DFT results

PBEsol, harmonic predicts that trigonal AlSiTe₃ (space group P3̄1m, trigonal) has an edge ratio ν_high/ν_low of the lowest-frequency vibrational band gap calculated with PBEsol (1 if no gap opens) of 1.27, a PBEsol zero-point energy of 31.3 meV per atom and a vibrational contribution to the entropy at T = 298 K from DFT-PBEsol of 186.5 J/(mol K).

PBEsol, harmonic gives monoclinic ZnTeO₄ (space group P2/c, monoclinic) (element: Te) an edge ratio ν_high/ν_low of the lowest-frequency vibrational band gap calculated with PBEsol (1 if no gap opens) of 1.02, a PBEsol zero-point energy of 67.7 meV per atom, a vibrational contribution to the entropy at T = 298 K from DFT-PBEsol of 115.2 J/(mol K), an average Te vibrational frequency (PBEsol) of 239 cm^-1, a tellurium mean force constant ⟨F⟩ calculated with PBEsol of 641 N/m and a DFT-PBEsol per-axis ⟨u²⟩^(1/2) of Te at T = 0 K of 0.029 Å.